Formula; Space group; Theory; Atomic volume [Å³ per atom]
NaGdGeO4; Pnma; DFT (r2SCAN); 14.2